DFT results

BeHg$_4$S$_5$ (I$\bar{4}$)
functional: HSE06
cell volume: 461.2 Å³
number of atoms in the cell: 20

In$_3$Al$_2$P$_3$As$_2$ (Imm2)
functional: r²SCAN
cell volume: 490.3 Å³
number of atoms in the cell: 20

Nb$_3$VC$_3$Si (P3m1)
functional: r²SCAN
cell volume: 191.7 Å³
number of formula units Z: 2
volume per atom: 11.98 Å³

Fe$_6$AlSi (P4/mmm)
functional: PBE
cell volume: 91.04 Å³
number of atoms in the cell: 8
volume per atom: 11.38 Å³

Na$_4$Ga$_4$As$_3$P (P1)
functional: PBEsol
cell volume: 270.6 Å³
number of formula units Z: 1

HgCd$_2$SeS$_2$ (Imm2)
functional: r²SCAN+rVV10
cell volume: 315.4 Å³
number of formula units Z: 2

PtAgO$_2$ (P2/m)
functional: PBE0
cell volume (8 atoms): 109.0 Å³

NiSbO(PO$_4$) (C2/c)
functional: r²SCAN+U+rVV10
cell volume: 749.4 Å³
number of atoms in the cell: 64

CuCo$_4$AlSe$_8$ (F$\bar{4}$3m)
functional: PBE
cell volume: 1042 Å³
number of atoms in the cell: 56

MnFe$_2$Ga$_3$ (C2/m)
functional: r²SCAN
cell volume: 158.9 Å³
number of atoms in the cell: 12

V$_3$Fe (Pm$\bar{3}$n)
functional: r²SCAN
cell volume: 99.84 Å³
number of formula units Z: 2

CsRb$_3$Te$_2$ (P$\bar{4}$m2)
functional: PBEsol
cell volume (6 atoms): 311.2 Å³